Computed values

Within r2SCAN meta-GGA, tetragonal Br2F4Rb2Te (#139) is found to have a cell volume V of 498.6 Å³, a number of formula units Z of 2 and a volume per atom of 27.70 Å³.